Computed values

triclinic C3H7NO (P-1, no. 2) / r2SCAN+rVV10 / electrons per atom (filled shells, C 2p) 2.8 / band centre from the valence band top (filled shells, C 2p) -5.21 eV / electrons per atom (filled shells, H 1s) 0.7 / band centre from the valence band top (filled shells, H 1s) -5.16 eV / electrons per atom (filled shells, O 2p) 4.7 / band centre from the valence band top (filled shells, O 2p) -2.81 eV
Hf5RuZn4 (P4/mmm) / r2SCAN / electrons per atom (filled shells, Hf 5d) 3.4 / band centre from the Fermi level (filled shells, Hf 5d) -2.29 eV / electrons per atom (filled shells, Ru 4d) 7.3 / band centre from the Fermi level (filled shells, Ru 4d) -3.10 eV / electrons per atom (filled shells, Zn 3d) 9.9 / band centre from the Fermi level (filled shells, Zn 3d) -7.54 eV
triclinic Ag5AcS4 (P-1, no. 2) / r2SCAN / electrons per atom (filled shells, Ag 4d) 9.8 / band centre from the valence band top (filled shells, Ag 4d) -3.81 eV / electrons per atom (filled shells, Ac 6d) 1.8 / electrons per atom (filled shells, Ac 5f) 0.5 / band centre from the valence band top (filled shells, Ac 5f) -2.42 eV / electrons per atom (filled shells, S 3p) 4.8
hexagonal PtV2N (P6_3/mmc, no. 194) / r2SCAN / electrons per atom (filled shells, V 3d) 3.7 / band centre from the Fermi level (filled shells, V 3d) -2.85 eV / electrons per atom (filled shells, Pt 5d) 8.9 / band centre from the Fermi level (filled shells, Pt 5d) -3.92 eV / electrons per atom (filled shells, N 2p) 4.1 / band centre from the Fermi level (filled shells, N 2p) -6.80 eV
tetragonal Al15Ga4Zn (P4/mmm, no. 123) / r2SCAN / electrons per atom (filled shells, Al 3p) 2.0 / band centre from the Fermi level (filled shells, Al 3p) -4.70 eV
tetragonal Pd9Mg2As (P4/mmm, no. 123) / r2SCAN / electrons per atom (filled shells, Pd 4d) 9.4 / band centre from the Fermi level (filled shells, Pd 4d) -2.62 eV / electrons per atom (filled shells, As 4s) 1.8 / band centre from the Fermi level (filled shells, As 4s) -11.11 eV / electrons per atom (filled shells, As 4p) 3.2 / band centre from the Fermi level (filled shells, As 4p) -4.92 eV
La2Pd5Cu2 (P4/mmm) / r2SCAN / electrons per atom (filled shells, Cu 3d) 9.7 / band centre from the Fermi level (filled shells, Cu 3d) -2.95 eV
triclinic C14H8O2N2Br2 (P-1, no. 2) / r2SCAN+rVV10 / electrons per atom (filled shells, N 2p) 4.0 / band centre from the valence band top (filled shells, N 2p) -6.26 eV / electrons per atom (filled shells, Br 4p) 5.0 / band centre from the valence band top (filled shells, Br 4p) -3.71 eV
HgZrF5 (P21/c) / r2SCAN / electrons per atom (filled shells, Hg 5d) 9.9 / band centre from the valence band top (filled shells, Hg 5d) -4.46 eV / electrons per atom (filled shells, Zr 4d) 1.4 / band centre from the valence band top (filled shells, Zr 4d) -4.65 eV / electrons per atom (filled shells, F 2p) 5.6 / band centre from the valence band top (filled shells, F 2p) -3.32 eV
triclinic C22H28Cl6O2Sn2 (P-1, no. 2) / r2SCAN+rVV10 / electrons per atom (filled shells, Sn 5s) 1.1 / band centre from the valence band top (filled shells, Sn 5s) -8.14 eV / electrons per atom (filled shells, Sn 5p) 1.2 / band centre from the valence band top (filled shells, Sn 5p) -3.88 eV / electrons per atom (filled shells, H 1s) 0.7 / band centre from the valence band top (filled shells, H 1s) -5.39 eV
orthorhombic AgAcPb2S4 (Cmcm, no. 63) / r2SCAN+rVV10 / electrons per atom (filled shells, Ag 4d) 9.8 / band centre from the valence band top (filled shells, Ag 4d) -3.87 eV / electrons per atom (filled shells, Pb 6s) 1.9 / band centre from the valence band top (filled shells, Pb 6s) -6.99 eV / electrons per atom (filled shells, Pb 6p) 1.5 / electrons per atom (filled shells, Ac 6d) 1.7
Ba2MgAg3As4 (P-4m2) / r2SCAN / electrons per atom (filled shells, Ba 5p) 6.0 / band centre from the Fermi level (filled shells, Ba 5p) -13.72 eV / electrons per atom (filled shells, Ag 4d) 9.8 / band centre from the Fermi level (filled shells, Ag 4d) -4.86 eV / electrons per atom (filled shells, As 4s) 1.8 / band centre from the Fermi level (filled shells, As 4s) -10.74 eV
YbNiSn (Pnma) / r2SCAN / electrons per atom (filled shells, Sn 5s) 1.2 / band centre from the Fermi level (filled shells, Sn 5s) -7.79 eV / electrons per atom (filled shells, Sn 5p) 2.9 / band centre from the Fermi level (filled shells, Sn 5p) -2.70 eV
PdNb4Se8 (P63/mmc) / r2SCAN / electrons per atom (filled shells, Pd 4d) 9.0 / band centre from the Fermi level (filled shells, Pd 4d) -3.14 eV / electrons per atom (filled shells, Nb 4d) 4.2 / band centre from the Fermi level (filled shells, Nb 4d) -2.76 eV / electrons per atom (filled shells, Se 4p) 4.3 / band centre from the Fermi level (filled shells, Se 4p) -3.50 eV
tetragonal AuY2Ge2 (P4/mbm, no. 127) / r2SCAN / electrons per atom (filled shells, Y 4d) 2.2 / band centre from the Fermi level (filled shells, Y 4d) -2.42 eV / electrons per atom (filled shells, Au 5d) 9.6 / band centre from the Fermi level (filled shells, Au 5d) -4.81 eV / electrons per atom (filled shells, Ge 4s) 1.4 / band centre from the Fermi level (filled shells, Ge 4s) -8.88 eV
Rh6In5Ga (Cmmm) / r2SCAN / electrons per atom (filled shells, Ga 4s) 1.0 / band centre from the Fermi level (filled shells, Ga 4s) -7.71 eV / electrons per atom (filled shells, Ga 4p) 2.0 / band centre from the Fermi level (filled shells, Ga 4p) -4.29 eV
hexagonal Sn2Pd4CaBa (P-6m2, no. 187) / r2SCAN / electrons per atom (filled shells, Ba 5p) 6.0 / band centre from the Fermi level (filled shells, Ba 5p) -13.81 eV / electrons per atom (filled shells, Pd 4d) 9.5 / band centre from the Fermi level (filled shells, Pd 4d) -2.98 eV / electrons per atom (filled shells, Sn 5s) 1.5 / band centre from the Fermi level (filled shells, Sn 5s) -7.74 eV
hexagonal In5Ir6B2 (P-62m, no. 189) / r2SCAN / electrons per atom (filled shells, Ir 5d) 8.0 / band centre from the Fermi level (filled shells, Ir 5d) -2.54 eV / electrons per atom (filled shells, In 5s) 1.1 / band centre from the Fermi level (filled shells, In 5s) -5.58 eV / electrons per atom (filled shells, In 5p) 1.9 / band centre from the Fermi level (filled shells, In 5p) -3.43 eV
tetragonal Ga8Zn2Cu (P4/mmm, no. 123) / r2SCAN / electrons per atom (filled shells, Ga 4p) 2.1 / band centre from the Fermi level (filled shells, Ga 4p) -4.37 eV
orthorhombic PtBa2H6 (Cmce, no. 64) / r2SCAN / electrons per atom (filled shells, Ba 5p) 6.0 / band centre from the valence band top (filled shells, Ba 5p) -12.03 eV / electrons per atom (filled shells, Pt 5d) 9.1 / band centre from the valence band top (filled shells, Pt 5d) -2.32 eV / electrons per atom (filled shells, H 1s) 1.4 / band centre from the valence band top (filled shells, H 1s) -2.46 eV
trigonal W2TeSe3 (P3m1, no. 156) / r2SCAN+rVV10 / electrons per atom (filled shells, Se 4p) 4.3 / band centre from the valence band top (filled shells, Se 4p) -3.82 eV
orthorhombic RuCoW (Ima2, no. 46) / r2SCAN / electrons per atom (filled shells, W 5d) 4.9 / band centre from the Fermi level (filled shells, W 5d) -3.25 eV / electrons per atom (filled shells, Co 3d) 7.8 / band centre from the Fermi level (filled shells, Co 3d) -2.54 eV / electrons per atom (filled shells, Ru 4d) 7.3 / band centre from the Fermi level (filled shells, Ru 4d) -3.07 eV
tetragonal Ga3Ni4Y2Ge (P-4m2, no. 115) / r2SCAN / electrons per atom (filled shells, Y 4d) 2.1 / band centre from the Fermi level (filled shells, Y 4d) -2.62 eV / electrons per atom (filled shells, Ni 3d) 8.9 / band centre from the Fermi level (filled shells, Ni 3d) -2.03 eV / electrons per atom (filled shells, Ga 4s) 1.2 / band centre from the Fermi level (filled shells, Ga 4s) -6.87 eV
orthorhombic thallium titanyl phosphate (Pnna, no. 52) / r2SCAN / electrons per atom (filled shells, P 3p) 1.0 / band centre from the valence band top (filled shells, P 3p) -5.68 eV / electrons per atom (filled shells, O 2p) 4.9 / band centre from the valence band top (filled shells, O 2p) -3.15 eV
tetragonal Pd5YCaP2 (P4/mmm, no. 123) / r2SCAN / electrons per atom (filled shells, Y 4d) 2.0 / band centre from the Fermi level (filled shells, Y 4d) -3.58 eV / electrons per atom (filled shells, Pd 4d) 9.4 / band centre from the Fermi level (filled shells, Pd 4d) -3.47 eV / electrons per atom (filled shells, P 3p) 3.6 / band centre from the Fermi level (filled shells, P 3p) -5.17 eV
hexagonal GaNiMg2 (P6_3/mmc, no. 194) / r2SCAN / electrons per atom (filled shells, Ni 3d) 9.0 / band centre from the Fermi level (filled shells, Ni 3d) -1.75 eV / electrons per atom (filled shells, Ga 4s) 1.5 / band centre from the Fermi level (filled shells, Ga 4s) -6.53 eV / electrons per atom (filled shells, Ga 4p) 3.2 / band centre from the Fermi level (filled shells, Ga 4p) -2.71 eV
YCo2Sb2 (P4/nmm) / r2SCAN / electrons per atom (filled shells, Y 4d) 2.2 / band centre from the Fermi level (filled shells, Y 4d) -2.61 eV / electrons per atom (filled shells, Co 3d) 8.1 / band centre from the Fermi level (filled shells, Co 3d) -1.62 eV / electrons per atom (filled shells, Sb 5s) 1.5 / band centre from the Fermi level (filled shells, Sb 5s) -10.34 eV
Heusler SnNbNi2 / r2SCAN / electrons per atom (filled shells, Ni 3d) 8.9 / band centre from the Fermi level (filled shells, Ni 3d) -2.40 eV / electrons per atom (filled shells, Nb 4d) 4.4 / band centre from the Fermi level (filled shells, Nb 4d) -3.28 eV / electrons per atom (filled shells, Sn 5s) 1.3 / band centre from the Fermi level (filled shells, Sn 5s) -9.39 eV
TlWH2Cl8 (P-1) / r2SCAN+U+rVV10 / electrons per atom (filled shells, Tl 6s) 2.0 / band centre from the valence band top (filled shells, Tl 6s) -3.56 eV / electrons per atom (filled shells, Tl 6p) 0.7 / electrons per atom (filled shells, W 5d) 4.1 / electrons per atom (filled shells, H 1s) 0.4 / band centre from the valence band top (filled shells, H 1s) -5.91 eV
Mn2Ni4Zn3 (P-3m1) / r2SCAN / electrons per atom (filled shells, Mn 3d) 5.7 / band centre from the Fermi level (filled shells, Mn 3d) -2.84 eV / electrons per atom (filled shells, Ni 3d) 9.0 / band centre from the Fermi level (filled shells, Ni 3d) -2.10 eV / electrons per atom (filled shells, Zn 3d) 10 / band centre from the Fermi level (filled shells, Zn 3d) -7.48 eV
monoclinic CsMnSe2O8 (C2/m, no. 12) / r2SCAN / electrons per atom (filled shells, O 2p) 4.9 / band centre from the valence band top (filled shells, O 2p) -3.49 eV
triclinic ScNiBaS3 (P-1, no. 2) / r2SCAN / electrons per atom (filled shells, Ba 5p) 6.0 / band centre from the valence band top (filled shells, Ba 5p) -13.37 eV / electrons per atom (filled shells, Ni 3d) 8.7 / band centre from the valence band top (filled shells, Ni 3d) -1.93 eV / electrons per atom (filled shells, Sc 3d) 1.7 / electrons per atom (filled shells, S 3p) 5.0